CuAlSeS in I2₁2₁2₁, orthorhombic by DFT-r2SCAN -> 3d orbital population per Cu atom (occupied states) 9.8, band center ε_3d − E_VBM of occupied Cu states -1.55 eV, 3p orbital population per Al atom (occupied states) 1.6, 4p orbital population per Se atom (occupied states) 4.8, band center ε_4p − E_VBM of occupied Se states -3.67 eV, 3p orbital population per S atom (occupied states) 4.8
Ac₅Os₂O₁₂ in C2/m, monoclinic by DFT-r2SCAN -> 2p orbital population per O atom (occupied states) 4.7, band center ε_2p − E_VBM of occupied O states -3.76 eV
RaLuSi4N7 in P63mc by DFT-r2SCAN -> 5d orbital population per Lu atom (occupied states) 1.4, band center ε_5d − E_VBM of occupied Lu states -3.15 eV, 4f orbital population per Lu atom (occupied states) 14, band center ε_4f − E_VBM of occupied Lu states -2.55 eV, 3p orbital population per Si atom (occupied states) 1.1, band center ε_3p − E_VBM of occupied Si states -4.85 eV
VFePdPt in I-4m2, tetragonal by DFT-r2SCAN -> 5d orbital population per Pt atom (occupied states) 9.0, occupied Pt 5d band centre relative to E_F -3.99 eV
CaLaCu4 in Immm by DFT-r2SCAN -> 5d orbital population per La atom (occupied states) 2.6, occupied La 5d band centre relative to E_F -2.37 eV, 4f orbital population per La atom (occupied states) 0.2, occupied La 4f band centre relative to E_F -2.03 eV, 3d orbital population per Cu atom (occupied states) 9.8, occupied Cu 3d band centre relative to E_F -3.14 eV
Fe₃ZnAl₄ in P4/mmm, tetragonal by DFT-r2SCAN -> 3d orbital population per Fe atom (occupied states) 6.9, occupied Fe 3d band centre relative to E_F -2.84 eV, 3d orbital population per Zn atom (occupied states) 9.9, occupied Zn 3d band centre relative to E_F -8.29 eV, 3p orbital population per Al atom (occupied states) 2.6, occupied Al 3p band centre relative to E_F -4.50 eV
V₂WPd in Cmmm, orthorhombic by DFT-r2SCAN -> 3d orbital population per V atom (occupied states) 3.9, occupied V 3d band centre relative to E_F -1.61 eV, 5d orbital population per W atom (occupied states) 5.0, occupied W 5d band centre relative to E_F -2.67 eV, 4d orbital population per Pd atom (occupied states) 9.2, occupied Pd 4d band centre relative to E_F -3.69 eV
Ca₂Ni₇InP₃ in I-4m2, tetragonal by DFT-r2SCAN -> 3d orbital population per Ni atom (occupied states) 8.9, occupied Ni 3d band centre relative to E_F -1.92 eV, 5s orbital population per In atom (occupied states) 1.3, occupied In 5s band centre relative to E_F -6.88 eV, 5p orbital population per In atom (occupied states) 2.6, occupied In 5p band centre relative to E_F -3.84 eV
Sc₂RhCuGa₄ in Amm2, orthorhombic by DFT-r2SCAN -> 4s orbital population per Ga atom (occupied states) 1.1, occupied Ga 4s band centre relative to E_F -6.88 eV, 4p orbital population per Ga atom (occupied states) 2.4, occupied Ga 4p band centre relative to E_F -3.23 eV
BaMgAuSn₂ in I-4m2, tetragonal by DFT-r2SCAN -> 5p orbital population per Ba atom (occupied states) 6.0, occupied Ba 5p band centre relative to E_F -13.81 eV, 5d orbital population per Au atom (occupied states) 9.7, occupied Au 5d band centre relative to E_F -4.59 eV, 5s orbital population per Sn atom (occupied states) 1.6, occupied Sn 5s band centre relative to E_F -7.44 eV
Ca16PdAl12 in Cm by DFT-r2SCAN -> 4d orbital population per Pd atom (occupied states) 9.6, occupied Pd 4d band centre relative to E_F -3.10 eV, 3p orbital population per Al atom (occupied states) 2.9, occupied Al 3p band centre relative to E_F -2.05 eV
Sc₂Pd₅Ag in Pbam, orthorhombic by DFT-r2SCAN -> 3d orbital population per Sc atom (occupied states) 1.7, occupied Sc 3d band centre relative to E_F -2.70 eV, 4d orbital population per Pd atom (occupied states) 9.4, occupied Pd 4d band centre relative to E_F -2.92 eV, 4d orbital population per Ag atom (occupied states) 9.8, occupied Ag 4d band centre relative to E_F -4.98 eV
K₂Ni(NO₃)₄ in Cc, monoclinic by r²SCAN+U -> 2p orbital population per O atom (occupied states) 4.5, band center ε_2p − E_VBM of occupied O states -3.44 eV
Ti₂Co₅AlB₂ in P4/mbm, tetragonal by DFT-r2SCAN -> 2p orbital population per B atom (occupied states) 2.7, occupied B 2p band centre relative to E_F -4.68 eV
HfTaNb₂ in P4/mmm, tetragonal by DFT-r2SCAN -> 5d orbital population per Hf atom (occupied states) 2.9, occupied Hf 5d band centre relative to E_F -1.49 eV, 5d orbital population per Ta atom (occupied states) 4.0, occupied Ta 5d band centre relative to E_F -1.73 eV, 4d orbital population per Nb atom (occupied states) 4.3, occupied Nb 4d band centre relative to E_F -1.64 eV
C₆H₁₂ClCuNO₅ in Cc, monoclinic by r²SCAN+rVV10 -> 2p orbital population per C atom (occupied states) 2.5, band center ε_2p − E_VBM of occupied C states -5.70 eV, 2p orbital population per O atom (occupied states) 4.7, band center ε_2p − E_VBM of occupied O states -4.22 eV, 3p orbital population per Cl atom (occupied states) 5.6, band center ε_3p − E_VBM of occupied Cl states -1.93 eV
lithium hexafluoroarsenate in R-3, rhombohedral by DFT-r2SCAN -> 4s orbital population per As atom (occupied states) 0.6, band center ε_4s − E_VBM of occupied As states -8.31 eV, 4p orbital population per As atom (occupied states) 0.9, band center ε_4p − E_VBM of occupied As states -4.55 eV, 2p orbital population per F atom (occupied states) 5.6, band center ε_2p − E_VBM of occupied F states -1.60 eV
BaRuO₅ in R-3c, rhombohedral by DFT-r2SCAN -> 5p orbital population per Ba atom (occupied states) 5.9, band center ε_5p − E_VBM of occupied Ba states -10.08 eV, 4d orbital population per Ru atom (occupied states) 5.0, band center ε_4d − E_VBM of occupied Ru states -5.52 eV, 2p orbital population per O atom (occupied states) 4.7, band center ε_2p − E_VBM of occupied O states -2.07 eV
RbAgMg₂Br₆ in C2/c, monoclinic by r²SCAN+rVV10 -> 4p orbital population per Rb atom (occupied states) 6.0, band center ε_4p − E_VBM of occupied Rb states -9.19 eV, 4d orbital population per Ag atom (occupied states) 9.9, band center ε_4d − E_VBM of occupied Ag states -1.65 eV, 4p orbital population per Br atom (occupied states) 5.7, band center ε_4p − E_VBM of occupied Br states -1.74 eV
ordered PbZr₀.₆Ti₀.₄O₃ in Cmm2, orthorhombic by DFT-r2SCAN -> 6s orbital population per Pb atom (occupied states) 1.8, band center ε_6s − E_VBM of occupied Pb states -5.69 eV, 6p orbital population per Pb atom (occupied states) 0.9, band center ε_6p − E_VBM of occupied Pb states -3.20 eV, 4d orbital population per Zr atom (occupied states) 1.8, band center ε_4d − E_VBM of occupied Zr states -3.44 eV
RbNaGeF₆ in P312, trigonal by DFT-r2SCAN -> 2p orbital population per F atom (occupied states) 5.7, band center ε_2p − E_VBM of occupied F states -1.20 eV
BaAg2GeSeS3 in P1 by r²SCAN+rVV10 -> 4d orbital population per Ag atom (occupied states) 9.8, band center ε_4d − E_VBM of occupied Ag states -4.22 eV, 5p orbital population per Ba atom (occupied states) 6.0, band center ε_5p − E_VBM of occupied Ba states -13.48 eV, 4s orbital population per Ge atom (occupied states) 1.2, band center ε_4s − E_VBM of occupied Ge states -11.20 eV
La₂Rh₄GaGe₃ in P-4m2, tetragonal by DFT-r2SCAN -> 5d orbital population per La atom (occupied states) 2.0, occupied La 5d band centre relative to E_F -2.71 eV, 4f orbital population per La atom (occupied states) 0.2, occupied La 4f band centre relative to E_F -1.90 eV, 4d orbital population per Rh atom (occupied states) 8.4, occupied Rh 4d band centre relative to E_F -2.75 eV
LaNiZnGa₂ in Imm2, orthorhombic by DFT-r2SCAN -> 5d orbital population per La atom (occupied states) 2.3, occupied La 5d band centre relative to E_F -2.33 eV, 4f orbital population per La atom (occupied states) 0.2, occupied La 4f band centre relative to E_F -1.54 eV, 3d orbital population per Ni atom (occupied states) 8.9, occupied Ni 3d band centre relative to E_F -1.64 eV